[DFT-r2SCAN] Np₂H₄S (space group R-3m, rhombohedral): Np 6d orbital occupancy per atom = 2.1, centroid of the occupied Np 6d PDOS (E_VBM = 0) = -4.21 eV, Np 5f orbital occupancy per atom = 4.2, centroid of the occupied Np 5f PDOS (E_VBM = 0) = -0.54 eV, H 1s orbital occupancy per atom = 1.0, centroid of the occupied H 1s PDOS (E_VBM = 0) = -4.06 eV
[r2SCAN+rVV10 with HSE06 band edges] wurtzite indium antimonide (space group P6₃mc, hexagonal), C_Sb, in the growth environment that most promotes this defect: formation energy ΔE_f with the Fermi level at the center of the bandgap = 2.82 eV
[PBEsol+D3(BJ)] CaK2Se2 (space group P-3m1): electron effective mass = 0.24 mₑ
[r2SCAN shifted to the HSE06 gap] FeSr₂N₂ (space group C2/m, monoclinic): real part of the refractive index for E ∥ b at 589 nm = 2.86, index of refraction at 589 nm for light polarized 21° from the c-axis = 3.07, RI at 589 nm (vibration direction 54° from a) = 3.21
[DFT-r2SCAN] zinc silicon arsenide (space group R3m, rhombohedral): formation energy per atom = -0.17 eV/atom [experiment: ZnSiAs2 (I-42d): formation enthalpy -92.9 kJ/mol]
[DFT-r2SCAN] Pd₅GeAs (space group P4/mmm, tetragonal): formation energy per atom = -0.38 eV/atom
[r2SCAN+rVV10] Na2LiCaCl5 (space group Cmc21): magnitude of the Ca quadrupole coupling constant = 0.682 MHz, maximum calcium nuclear quadrupole resonance (NQR) frequency = 0.134 MHz
[RPBE] PtMgSm (space group P-62m, hexagonal) (remark: −0.89 eV on another face): RPBE adsorption energy of N = -1.44 eV
[r2SCAN shifted to the HSE06 gap with spin–orbit coupling] Bi2O2BrCl (space group P4mm): E_onset (direct absorption, α = 1/μm) = 3.48 eV, calculated absorption edge offset above E_g = 0.58 eV, E_onset (direct absorption, α = 10/μm) = 3.83 eV, 589 nm absorption coefficient due to k-conserving transitions = 0.00 per μm, limiting efficiency of a 0.5-micrometre-thick solar cell based on the direct absorption spectrum = 1.3 %
[r2SCAN with HSE06 band edges] RbOH·H₂O (space group Cmc2₁, orthorhombic), N_O, Wyck. 4a, frac. coords. 0 0.47 0.1, most defect-favoring growth limit: defect formation energy ΔH_D,q (q = +1, E_F = E_V) = 2.13 eV, defect formation energy ΔH_D,q (q = 0, E_F = E_V) = 3.66 eV, defect formation energy ΔH_D,q (q = -1, E_F = E_V) = 5.91 eV
[DFT-HSE06] a-Zr₁₈.₁₈Al₁₈.₁₈O₆₃.₆₄, V_Al (remark: this method missed its lab check; a learned potential made the glass; only 3 of 6 sites gave a value): standard deviation over sites of the vertical charge transition level above the VBM, charge -3 to -2 = 0.08 eV
[DFT-r2SCAN] Er4WN4 (space group P4/nmm), (001) surface: surface formation energy = 1.26 J/m2
[DFT-r2SCAN] CuYNa₂F₈ (space group P-1, triclinic): average Na Bader charge = 0.91 e, average Y Bader charge = 2.40 e, average Cu Bader charge = 1.59 e, average F Bader charge = -0.73 e
[DFT-r2SCAN] GaPd₆Fe (space group P4/mmm, tetragonal) (remark: metallic, and in good metals electrons carry most of the heat): K/μ = 3.45, longitudinal speed of sound = 4.79 km/s, transverse speed of sound = 2.19 km/s, average sound speed v_avg = 2.47 km/s, Debye temperature θ_D = 301 K, minimum lattice thermal conductivity = 0.86 W/m-K
[DFT-r2SCAN] Sc2MgO (space group R-3m), (10-14) surface, ending in Sc over MgO: outward shift δz of outer Sc atoms with respect to mid-slab = -0.14 Å
[r2SCAN with spin–orbit coupling] ZrCa₂O₄ (space group Pbam, orthorhombic), mobile electrons: thermopower at 600 K for a doping level of 1e+18 cm⁻³ = -620 uV/K, thermopower at 600 K for a doping level of 1e+19 cm⁻³ = -423 uV/K, thermopower at 600 K for a doping level of 1e+20 cm⁻³ = -234 uV/K, thermopower at 600 K for a doping level of 1e+21 cm⁻³ = -91 uV/K